First-principles data

| formula | space group | method | heat of formation [eV per atom] |
|---|---|---|---|
| Mg5Ag3 | Cmmm | MACE-MPA-0 (machine-learned potential) | -0.18 |